Simulation summary

- InAl3(BO3)4 (R32): DFT-r2SCAN incompressibility 209 GPa